Compound  Space group  Theory  Remark  Result
C18H15NO3  P-1  r2SCAN+rVV10  -  unit cell volume (74 atoms) 678.6 Å³
Bi  Pmma  DFT-LDA  doubtful  unit cell volume 66.13 Å³; number of atoms in the cell 2
Ca2LaBiO6  P21/c  r2SCAN meta-GGA  -  unit cell volume 295.2 Å³; number of formula units Z 2
La2CH  R-3m, #166  DFT (PBEsol)  -  unit cell volume (hexagonal axes) 226.8 Å³; number of formula units Z 3
Ge1 N2 U2  I4/mmm, #139  DFT (PBE)  -  unit cell volume 168.0 Å³; number of formula units Z 2
palladium hafnium oxide Pd2HfO5  P2/m, #10  r2SCAN meta-GGA  -  unit cell volume (Z = 10) 949.6 Å³
Br1 H3 Sr2  P-3m1, #164  r2SCAN+D3(BJ)  -  unit cell volume 106.2 Å³; number of formula units Z 1
ZnTe  R3m  bond-order (force field)  -  unit cell volume (hexagonal axes) 164.3 Å³; number of formula units Z 3